Computed values

| Crystal | Space group | Theory | ρ_calc [g/cm³] | E_hull (compound itself excluded from the hull) [meV/atom] | experiment |
|---|---|---|---|---|---|
| SmOBr | P4/nmm | rev-vdW-DF2 | 6.63 | -126 | density 6.616 g/cm³ |
| NiGe(BO3)2 | R-3 | r2SCAN+U | 4.82 | -12 | - |